Computed values

monoclinic HoNa3Cl6 [P21/c] was studied in r2SCAN+rVV10 (remark: 4f levels left out), where its energy above the convex hull equals 4 meV/atom and its ρ_calc equals 3.07 g/cm³.
ZrNbAu [P4/nmm] was studied in DFT-r2SCAN, where its mean Bader atomic volume of zirconium equals 15.1 Å³, its mean Bader atomic volume of niobium equals 20.6 Å³ and its mean Bader atomic volume of gold equals 22.0 Å³.
rhombohedral Al2O3(0001) covered by As2O5(101) was studied in r2SCAN+rVV10, where its W_sep equals 1.62 J m⁻², its minimum atom–atom distance between film and substrate equals 1.75 Å and its interfacial dipole shift equals 0.81 eV.
cubic BeLi2Si [F-43m] was studied in DFT-PBEsol (remark: without LO-TO splitting), where its top zone-centre optical mode equals 484 1/cm.
β-Y2Si2O7 [C2/m] was studied in DFT-r2SCAN, where its 1D RMS atomic displacement (O, 0 K) equals 5.9 pm, its 1D RMS atomic displacement (O, 300 K) equals 9.6 pm, its 1D RMS atomic displacement (Si, 0 K) equals 4.0 pm, its 1D RMS atomic displacement (Si, 300 K) equals 6.7 pm, its 1D RMS atomic displacement (Y, 0 K) equals 3.6 pm and its 1D RMS atomic displacement (Y, 300 K) equals 7.1 pm.
Within DFT-r2SCAN, orthorhombic PdCdCsF5 [Imma] is found to have a mean Bader atomic volume of cesium of 35.6 Å³, a mean Bader atomic volume of cadmium of 14.3 Å³, a mean Bader atomic volume of palladium of 17.9 Å³ and a mean Bader atomic volume of fluorine of 15.0 Å³.
monoclinic Y2SrTe4 [P2/m] was studied in r2SCAN+rVV10, where its magnetization M equals 0.0 Bohr magnetons per atom.
Within DFT-HSE06, the (001) surface of tetragonal Ga3Ru [P42/mnm] (outermost layer Ga, subsurface Ga, from the bulk band edges) is found to have an E_vac − E_VBM of 4.3 eV.
trigonal GaCo3Fe2 [P-3m1] was studied in DFT-PBEsol, where its shear modulus μ equals 103 GPa and its modulus of elasticity equals 266 GPa.
tetragonal CoFe4Y5B5 [P4/n] was studied in DFT-r2SCAN, where its B0 equals 90 GPa.
CaCu3Ge [Cmcm] was studied in DFT-r2SCAN, where its imaginary part of the dielectric constant due to interband transitions at 3 eV equals 6.2 and its imaginary part of the dielectric constant due to interband transitions at 5 eV equals 6.4.
InAlNSb [P3m1] was studied in DFT-PBEsol, where its lowest optical phonon frequency at Γ (imaginary shown as negative) equals 59.33 1/cm.
Within DFT-r2SCAN, orthorhombic U3ThS4 [Cmmm] is found to have a local magnetic moment on Th of -0.04 μ_B.
Within DFT-r2SCAN, tetragonal ZnAu6Sc2 [P42/mnm] is found to have a lightness (L*) of 81, a colour parameter a* of 2, a b* coordinate in CIELAB colour space of 15 and a CIELAB chroma C* of 15.
monoclinic Sc4N2Se3 [C2/m] was studied in DFT-r2SCAN, where its static k value equals 19.
YNi4Ge [Cmmm] was studied in BLYP, where its electronic DOS in a window of about ±0.4 eV centered on the Fermi energy equals 0.657 states/eV per atom.
Within DFT-HSE06, Si_Ga in tetragonal GaZn2PN4 [I-4] is found to have a transition level ε(+/0) measured from the VBM of 3.84 eV and a transition level ε(+/0) measured down from the CBM of 0.04 eV.
Within DFT-HSE06, Eu_Al in a-Al–O (40 at.% Al and 60 at.% O) (arithmetic mean over sites) (remark: this method failed its lab check; a learned potential made the glass) is found to have a transition level ε(0/-) measured from the VBM of 3.78 eV and a transition level ε(0/-) measured down from the CBM of 1.68 eV.
Ba2CaGa [P4/mmm] was studied in DFT-r2SCAN, where its 5p orbital population per Ba atom (occupied states) equals 6.0, its mean energy of the filled barium 5p states measured from the Fermi level equals -14.20 eV, its 4s orbital population per Ga atom (occupied states) equals 1.8, its mean energy of the filled gallium 4s states measured from the Fermi level equals -5.61 eV, its 4p orbital population per Ga atom (occupied states) equals 2.9 and its mean energy of the filled gallium 4p states measured from the Fermi level equals -0.99 eV.
Within r2SCAN+rVV10, yellow-phase CsSnI3 [Pnma] is found to have a density of states effective mass for electrons of 1.9 m0, a conduction-band effective DOS at 300 K of 6.8e+19 cm⁻³, an energy difference between the first and second conduction bands of 0.00 eV, an effective mass of holes of 1.1 m0, a hole DOS effective mass of 1.7 m0 and an effective density of states at the valence band edge at 300 K of 5.7e+19 cm⁻³.
Within optB88-vdW, triclinic Mo2W [P-1] ((010) biaxial strain, ε∥ = +3%, ε⊥ = 0) is found to have an electronic DOS in a window of about ±0.2 eV centered on the Fermi energy of 0.626 states/eV per atom.
Within DFT-r2SCAN, trigonal Ga3N2P [P31m] is found to have a lowest optical phonon frequency at Γ (imaginary shown as negative) of 110.8 1/cm, a lattice thermal conductivity at 300 K, averaged over x, y and z of 38.60 W/mK, a κph(300 K) perpendicular to the c axis of 35.70 W/mK, a lattice thermal conductivity κL along c at 300 K of 44.39 W/mK and an isotopically pure lattice thermal conductivity κ_pure at 300 K, averaged over x, y and z of 39.86 W/mK.
Cs2GeF2Br4 [I4/mmm] was studied in rMS-RPBEl (remark: doubtful: it includes the strain energy of another functional's geometry), where its enthalpy of formation equals -1.6 eV atom⁻¹.
Within r2SCAN+rVV10 shifted to the HSE06 gap, monoclinic Zn(HSeO3)2·2H2O [P21/c] is found to have an absorption threshold for vertical transitions at α = 1 μm⁻¹ of 5.99 eV, a calculated absorption onset relative to the band gap of 0.09 eV, an absorption threshold for vertical transitions at α = 10 μm⁻¹ of 6.23 eV, an absorption coefficient at 589 nm from direct transitions of 0.00 per μm and an ideal PCE at 0.5 μm absorber thickness (direct transitions only) of 0.0 %.
Cu on Zn's site in MgZn2Se3 [Cc] was studied in the study of a defect (r2SCAN, against HSE06's band edges, with one trapped carrier's self-interaction removed), where its formation energy of the defect with the Fermi level at mid-gap, under growth conditions that favour it equals 0.24 eV.
Within r2SCAN+U, orthorhombic U2CaO6 [Immm] is found to have an energy above the convex hull of 1 meV/atom and a ρ_calc of 8.77 g/cm³.
rhombohedral YB [R-3m] was studied in r2SCAN+rVV10, where its nearest-neighbour B–B distance equals 1.93 Å and its nearest-neighbour Y–B distance equals 2.68 Å.
Within DFT-r2SCAN, Co–W metallic glass (50 at.% Co and 50 at.% W) (remark: a learned potential made the glass; some cells are partly ordered; this method failed its lab check) is found to have a lattice thermal conductivity κL at 300 K of 0.54 W/mK.
orthorhombic ThLiCsS3 [Cmcm] was studied in r2SCAN+rVV10, where its me* equals 1.00 m0.
Within DFT-r2SCAN, tetragonal Ga8Co4La [I4/mmm] is found to have an electronic density of states at the Fermi level N(EF) of 0.52 per eV per atom.
monoclinic NbCuO4 [C2/m] was studied in DFT-r2SCAN, where its ρ_calc equals 4.96 g/cm³, its energy above the lowest-energy combination of other phases equals 58 meV/atom and its E_coh per atom equals 5.50 eV atom⁻¹.
Within DFT-PBEsol, rhombohedral InCu3Mg3 [R-3m] is found to have a cell volume per atom of 17 A^3/atom.